{"formula": "YbCuW2O8", "sg": "P2/c", "case": "at 300 K", "xc": "DFT (r2SCAN)", "lattice thermal conductivity within one 100 nm grain (a) [W/(m K)]": 2.4, "lattice thermal conductivity within one 100 nm grain (b) [W/(m K)]": 0.88, "lattice thermal conductivity within one 100 nm grain (c) [W/(m K)]": 1.6}
{"formula": "A15 elemental iron", "sg": "Pm-3n", "case": "+2.4% (001) biaxial strain, out-of-plane dimension fixed", "xc": "MACE-MPA-0 (machine-learned potential)", "energy relative to the unstrained cell [meV/atom]": 14.19, "mean in-plane stress, positive in tension [GPa]": 7.991}
{"formula": "KTl3Br6", "sg": "P21/c", "xc": "r2SCAN+rVV10 shifted to the HSE06 gap", "computed onset above band gap [eV]": 0.08, "onset of direct absorption at 10 per μm [eV]": 2.45, "direct absorption at 589 nm [per μm]": 0.00, "efficiency of an ideal solar cell 0.5 μm thick by direct absorption [%]": 15.7}
{"formula": "orthorhombic CCrN4Zr4", "sg": "Imm2", "xc": "DFT (PBEsol)", "density of states within about 0.2 eV of the Fermi level [states/eV per atom]": 0.321, "spin polarisation near the Fermi level [%]": -4.55, "largest spin moment on one atom [μB]": 2.288}